| Crystal | Space group | Functional | Result |
|---|---|---|---|
| ordered FeIr2Ga0.5Al0.5 | P4/mmm, #123 | LDA | conventional cell volume (8 atoms) 104.3 Å³; volume per atom 13.03 Å³ |
| KNi3In5 | P6/mmm, #191 | r²SCAN | conventional cell volume (Z = 1) 216.6 Å³; volume per atom 24.07 Å³ |
| Ti2Mn2Rh2AlGe | P-4m2, #115 | r²SCAN | conventional cell volume 105.8 Å³; number of atoms in the cell 8 |
| sulvanite-type Cu3TaSe4 | - | r²SCAN | conventional cell volume 182.0 Å³; number of atoms in the cell 8 |
| tetragonal Mn2Sb | P4/nmm | LDA | conventional cell volume 85.92 Å³; number of formula units Z 2 |
| perovskite PrScO3 | - | vdW-DF2 | conventional cell volume (20 atoms) 279.4 Å³ |
| CuSn | Pm-3m, #221 | PET-OMAD-S (machine-learned potential) | conventional cell volume (Z = 1) 35.82 Å³ |
| KSe | Immm, #71 | BEEF-vdW | conventional cell volume 315.1 Å³; number of atoms in the cell 8 |
| Ca4NF5 | Immm | HSE06 | conventional cell volume 302.6 Å³; number of atoms in the cell 20 |
| body-centered cubic Mo | - | LDA | conventional cell volume (2 atoms) 30.20 Å³ |
| V2SiO4 | Fd-3m, #227 | r²SCAN+U | conventional cell volume 559.4 Å³; number of formula units Z 8 |
| AlGa3As4 | Pm-3m | PBE | conventional cell volume 155.9 Å³; number of atoms in the cell 8 |
| Cs2LiVI6 | P-3m1, #164 | WC | conventional cell volume (10 atoms) 361.2 Å³ |
| TaCo3Al2 | P4/mmm | r²SCAN | conventional cell volume (6 atoms) 72.67 Å³ |
| FeCoAs4 | P2/m, #10 | r²SCAN | conventional cell volume 91.86 Å³; number of formula units Z 1 |
| zinc-blende AlP | F-43m | LDA | conventional cell volume 161.2 Å³; number of atoms in the cell 8 |
| Hf2Zn | I4/mmm, #139 | MACE-MPA-0 (machine-learned potential) | conventional cell volume (Z = 2) 117.9 Å³ |
| LiSr3OsO6 | R-3c | r²SCAN+rVV10 | conventional cell volume (hexagonal axes) 891.0 Å³; number of atoms in the cell 66 |
| ordered Sn0.5Ge0.5TeS | C2, #5 | PET-MAD-S 1.6+D3(BJ) (machine-learned potential) | conventional cell volume (12 atoms) 365.2 Å³ |
| Zn3Al2Te6 | R3, #146 | r²SCAN | conventional cell volume (hexagonal axes) 1003 Å³; number of atoms in the cell 33 |
| Sc6AlN7 | C2/m, #12 | r²SCAN+rVV10 | conventional cell volume 305.3 Å³; number of formula units Z 2 |
| Sc3InB4 | Pmmm, #47 | HSE06 | conventional cell volume (Z = 1) 102.4 Å³ |
| In2B4As3N3 | P3m1, #156 | r²SCAN+SOC | conventional cell volume 149.5 Å³; number of formula units Z 1 |
| elpasolite K2LiScF6 | - | PBEsol | conventional cell volume (Z = 4) 535.5 Å³ |
| MnTiN | P4/mmm, #123 | r²SCAN | conventional cell volume (9 atoms) 102.1 Å³ |
| NaInO2 | R-3m | PBEsol | conventional cell volume (hexagonal axes) 149.5 Å³; number of formula units Z 3 |
| TlAlO2 | Pnma | r²SCAN | conventional cell volume (16 atoms) 244.8 Å³; volume per atom 15.30 Å³ |
| Xe | P63/mmc, #194 | rVV10 | conventional cell volume (2 atoms) 108.4 Å³ |
| BaIn2GaGe | Imm2, #44 | r²SCAN | conventional cell volume (10 atoms) 268.5 Å³; volume per atom 26.85 Å³ |
| YNi4Al | P-6m2, #187 | SevenNet-0 (machine-learned potential) | conventional cell volume 85.39 Å³; number of formula units Z 1; volume per atom 14.23 Å³ |
| TiZr2TaSi4 | Pmm2 | PBE | conventional cell volume 133.4 Å³; number of formula units Z 1 |
| W2CoNiSi2 | R-3m | SevenNet-l3i5 (machine-learned potential) | conventional cell volume (hexagonal axes) 263.5 Å³; number of atoms in the cell 18 |